Calculated properties

Calculations on Ca₂Rh₃As in #166 (-0.5% biaxial strain in the (0001) plane) with TPSS yield a D(E) averaged from about 0.2 eV below to about 0.2 eV above E_F of 0.519 states/eV per atom.

Calculations on MgZnGeS₄ in #82 with DFT-PBEsol yield an elastic-constant Debye temperature T_D of 317.5 K.

With r2SCAN+rVV10, we obtain for CuC₂NH₂Br in #2 an elastic shear modulus of 6.8 GPa, an E of 18.3 GPa, a negative ratio of transverse to axial strain of 0.34, a D_calc of 3.29 g/cc, a B of 18.1 GPa and a universal anisotropy factor A_U of 6.8.

With r2SCAN+rVV10, we obtain for CdZnSe₂ in #62 a V_zz at the Cd nucleus of 14.4 ×10²¹ V/m², a η_Q(Cd) of 0.45, a V_zz at the Zn nucleus of -1.02 ×10²¹ V/m², a η_Q(Zn) of 0.62, a Zn NQCC (absolute value) of 3.00 MHz and a position of the highest-frequency peak in the zinc NQR spectrum of 0.846 MHz.

With r2SCAN+rVV10, we obtain for BaY₂O₂ in #139 an E_form of -2.53 eV atom⁻¹.

With DFT (LDA), we obtain for In substituting for Ta in NiTa2O6 in P42/mnm (1 in 8) a total magnetic moment per cell of 5.977 Bohr magnetons and a maximum site-projected spin moment of 1.477 Bohr magnetons.

Calculations on Ti2CoN2 in I4/mmm with MACE-MPA-0 (machine-learned potential) (remark: without LO-TO splitting) yield a highest-frequency Γ mode without LO–TO splitting of 505 cm^-1.

Calculations on C on P's site in NaP15 in P-1 (site 2i at 0.02 0.44 0.34) with r2SCAN+rVV10 with HSE06 band edges yield a transition level ε(0/1−) measured from the VBM of 0.59 eV and a transition level ε(0/1−) measured down from the CBM of 1.45 eV.